1. tetragonal MgZnO2 (P-4m2): PET-MAD-S 1.6 (machine-learned potential) unit cell volume 47.27 Å³, number of atoms in the cell 4, volume per atom 11.82 Å³
2. Ga4Al3N7 (Imm2): GGA-PBEsol unit-cell volume 307.4 Å³, number of formula units Z 2, volume per atom 10.98 Å³